Calculated properties

Bi2 Ca8 Ir1 in C2/m by DFT-r2SCAN -> E_f -0.53 eV/atom
As1 Cr1 Mn1 O6 in P42nm by r2SCAN+U -> elastic stiffness C11 314 GPa, elastic stiffness C12 221 GPa, elastic stiffness C13 153 GPa, elastic stiffness C33 513 GPa, elastic stiffness C44 151 GPa, elastic stiffness C66 249 GPa
Ni5 Ru1 Sc6 in Cmmm by DFT-r2SCAN -> Sc 3d projected DOS at the Fermi level (states/eV per Sc atom) 0.48, Ni 3d projected DOS at the Fermi level (states/eV per Ni atom) 0.50, Ru 4d projected DOS at the Fermi level (states/eV per Ru atom) 0.40
Ga1 P1 Pd5 in P4/mmm, gap: HSE06, wavelength: 193, period: 100, width: 30, height: 150 by Meep, on PBEsol -> wire-grid polarizer extinction ratio at 193 nm 22.8 dB, WGP transmission T (λ = 193 nm) 28 %
Cd2 Hg1 S1 Se2 in Cmc21 by r2SCAN+rVV10 -> E_f -0.56 eV/atom
C3 Hf2 Nb2 in R3m by DFT-r2SCAN -> density 10.34 g/cm^3, average nearest-neighbor distance 2.221 angstrom, a-axis length 3.230 angstrom, length of lattice vector c 30.86 angstrom, mean distance between the Nb site and its first-shell neighbors 2.234 angstrom
Ba2 I1 O4 P1 in P21/c by DFT-r2SCAN -> me* at 4° from the (100) plane normal 0.97 mₑ, electron effective mass perpendicular to that direction 0.42 mₑ
Cl8 Mg3 Mn1 in R-3m by r2SCAN+U+rVV10 -> energy above the ground-state hull 1 meV per atom, density 2.55 g/cm^3
MgZrNi2 in P4/mmm by DFT-r2SCAN -> spectral reflectance R(λ) at 450 nm 45 %, spectral reflectance R(λ) at 550 nm 44 %, spectral reflectance R(λ) at 633 nm 45 %, spectral reflectance R(λ) at 650 nm 47 %
Ba3 Cr1 S5 in P63/mcm by r2SCAN+rVV10 -> calculated VBM–CBM gap 0.00 eV
Mg14ZnCrO16 in Pmmm by r2SCAN+U shifted to the HSE06 gap -> calculated absorption threshold measured from the band-gap energy 0.88 eV, photon energy at which the direct absorption coefficient reaches 10 μm⁻¹ 2.93 eV, direct-transition absorption coefficient α(589 nm) 0.00 per μm, limiting efficiency of a 0.5-micrometre-thick solar cell based on the direct absorption spectrum 2.6 %
AlH5C6OCl2 in P-1 by r2SCAN+rVV10 -> E_f -0.56 eV/atom
Cd2 Cu3 Mn1 Ti4 in P4mm by DFT-r2SCAN -> E_f -0.10 eV/atom
Cr1 Si3 Ta4 in I4/mcm by DFT-r2SCAN (remark: metallic, and in good metals electrons carry most of the heat) -> bulk-to-shear modulus ratio 1.74, compressional wave velocity 5.55 km/s, shear sound velocity 3.17 km/s, vm 3.52 km/s, Debye temperature θD 424 K, minimal lattice thermal conductivity (k_min) 1.1 W/(m·K)
PdPt8Al2 in C2/m by DFT-r2SCAN -> spectral reflectance R(λ) at 450 nm 61 %, spectral reflectance R(λ) at 550 nm 66 %, spectral reflectance R(λ) at 633 nm 69 %, spectral reflectance R(λ) at 650 nm 69 %
F1 H4 Li5 in R-3m by DFT-r2SCAN -> density 1.193 g/cm^3, average nearest-neighbor distance 1.999 angstrom, a-axis length 2.829 angstrom, length of lattice vector c 34.77 angstrom, ⟨dNN⟩ (Li site, 6-fold coordination) 2.003 angstrom
Ag2 Cd1 S4 Sn1 in I-42m by r2SCAN+rVV10 shifted to the HSE06 gap -> refractive index perpendicular to the c axis at 589 nm 2.59, RI at 589 nm (along c) 2.86
Al2 Cu1 O14 P4 in P21/c by r2SCAN+U -> energy above the ground-state hull 0.0 meV per atom, density 3.10 g/cm^3
2H-WSe2 in P63/mmc, vanadium-on-tungsten substitution by r2SCAN+rVV10 with HSE06 band edges -> acceptor ionization energy (0/−) 0.30 eV, (0/−) thermodynamic transition level below the conduction band edge 1.20 eV
Ca2Pd3GaGe4 in P-4m2 by DFT-r2SCAN -> unsigned quadrupole coupling constant (QCC) of Ga 13.9 MHz, highest ν_NQR(Ga) 6.95 MHz
Bi2 Cs2 Mg1 Sr1 in P-4m2 by DFT-HSE06 -> compression modulus 16 GPa
Cmcm InBr(110)/F-43m GaAs(110) interface by r2SCAN+rVV10 -> work of interfacial separation 0.503 J m-2, d_min (film–substrate) 2.49 angstrom, interfacial dipole -1.00 eV
P1 Sr1 in P-62m by GW (G0W0@r2SCAN) -> calculated VBM–CBM gap 1.54 eV
Au4 Ba1 Sn12 in Im-3 by DFT-r2SCAN -> ε′(633 nm) -10, dielectric loss factor ε″ at 633 nm wavelength 32